| Formula | Space group | Case | Method | Result |
|---|---|---|---|---|
| orthorhombic Sr₂Si | - | element: H | r²SCAN | mean binding energy of hydrogen atoms occupying interstitial voids 0.19 eV per atom; ΔV/V_0 on H insertion -1.6 %; hydrogen uptake in atoms per formula unit 1; energy above the convex hull of competing phases when fully loaded with hydrogen 164 meV/atom; abs(ΔV) per H atom added 1.6 Å^3 |
| GdScBi | I4/mmm | element: H | r²SCAN | mean binding energy of hydrogen atoms occupying interstitial voids 0.75 eV per atom; ΔV/V_0 on H insertion -1.4 %; hydrogen uptake in atoms per formula unit 0.5; energy above the convex hull of competing phases when fully loaded with hydrogen 18 meV/atom; ΔV per inserted H atom -2.4 Å^3 |